Simulation summary

| crystal | space group | system | method | result |
|---|---|---|---|---|
| Ta3AuN | Cmcm | - | r2SCAN meta-GGA | bare Drude plasma energy 3.01 eV; lowest of the three principal unscreened plasma energies 2.74 eV; lowest plasmon frequency 17.24 eV; fraction of incident sunlight absorbed by an opaque specimen 44 %; visible light transmission (VLT) through a 10 nm film 21 %; width of the hyperbolic region 0.00 eV |
| Ca8Ir2Ag | Cm | 193Ir Mössbauer spectroscopy | r2SCAN meta-GGA | Ir isomer shift relative to Ir metal 2.30 mm/s |
| SrAu5 | P6/mmm | - | r2SCAN meta-GGA | orbital-resolved DOS at E_F for Sr 4d (eV⁻¹ per Sr atom) 0.37; orbital-resolved DOS at E_F for Au 5d (eV⁻¹ per Au atom) 0.097 |
| BaRuRhP2 | I-4m2 | - | HSE06 hybrid DFT | elastic tensor component C33 127.1 GPa; elastic tensor component C44 32.66 GPa; Poisson's ratio (Voigt–Reuss–Hill average) 0.261; v_L (polycrystal) 5.115 km/s; transverse sound velocity v_t of the polycrystalline aggregate 2.908 km/s; elastic-constant Debye temperature T_D 356.7 K |
| Ag4Ta2AsPO12 | P1 | - | DFT (PBEsol) | heat of formation -1.63 eV/atom |
| Ba2HgO2Br2 | C2/m | +1.2% uniaxial strain along [001] | DFT (PBEsol) | E_strained − E_unstrained 0.469 meV atom⁻¹; σ_uniaxial (tensile > 0) 0.488 GPa |
| ScPt2Zn2Ga2 | R-3m | - | r2SCAN meta-GGA | color coordinate L* 77; a* (CIELAB colour) -1; b* value 2; colour coordinate C* (CIELAB) 2 |
| AgZn2Ga | Imm2 | - | r2SCAN meta-GGA | width of the hyperbolic region 0.00 eV; mean ε2 over 800–2500 nm (interband only, no Drude term) 68 |
| TiNb2CN2 | Amm2 | - | optB88-vdW | computed electronic band gap 0.00 eV |
| YCuOSe | P4/nmm | - | HSE06 hybrid DFT | electronic contribution to the dielectric constant 6.47; refractive index n 2.54; birefringence 0.183; sub-bandgap reflectance 0.190; high-frequency polarizability α_∞ 10.1 Å³ per formula unit |
| NiAu | Pm-3m | - | r2SCAN meta-GGA | N(E) within ~0.2 eV of E_F 1.241 states/eV per atom; avg. Fermi velocity v_F 2.536 10⁵ m/s |
| Co8Zn | I4/mmm | - | r2SCAN meta-GGA | density of states at the Fermi level 0.60 per eV per atom |
| Mg15ZnO16 | P4/mmm | - | r2SCAN meta-GGA | single-axis rms displacement u_rms (Mg, 0 K) 0.047 Å; single-axis rms displacement u_rms (Zn, 0 K) 0.039 Å; single-axis rms displacement u_rms (O, 0 K) 0.051 Å |
| GaAlTeO6 | P42nm | - | r2SCAN + spin-orbit coupling | r²SCAN energy gap with spin-orbit interaction 2.54 eV |
| La4CuIn3 | Pmm2 | +0.5% uniaxial strain along [010] | r2SCAN meta-GGA | longest La–X distance (X = first-shell neighbor) 3.994 Å; average transverse strain -0.189 % |
| BaCa4Au4 | P42/n | - | r2SCAN meta-GGA | ⟨q_Bader⟩(Ba) 1.24 e; ⟨q_Bader⟩(Ca) 1.36 e; ⟨q_Bader⟩(Au) -1.67 e |